DFT results

formula; space group; case; method; result
CoPTe(010) surface; P21/c, No. 14; 14.4-Å-thick slab; DFT-r2SCAN; surface energy 1.07 J/m2
ordered Hg0.5Cd0.5Te0.5Se0.5(0001) surface; R3m, No. 160; terminated by a half layer of Hg, with Se beneath; r2SCAN+rVV10; work function 5.24 eV